First-principles data

| compound | symmetry | theory | 450 nm reflectance [%] | 550 nm reflectance [%] | 633 nm reflectance [%] | 650 nm reflectance [%] |
|---|---|---|---|---|---|---|
| intermetallic Ca₂PtIn₆ | P-3m1, trigonal | r²SCAN | 56 | 59 | 69 | 70 |
| intermetallic La₂Cu₂Sn₃ | Cmcm, orthorhombic | r²SCAN | 50 | 50 | 54 | 55 |